First-principles data

## AgNaTe (P6₃/mmc, no. 194)
vdW-DF3-opt1 results
calculated smallest direct gap: 0.167 eV